Simulation summary

Crystal & Space group & Theory & Fröhlich binding energy for holes [meV] & Electron Fröhlich polaron binding energy [meV] \\
\hline
Sr2SnS4 & Ama2 & r²SCAN & 101 & 52 \\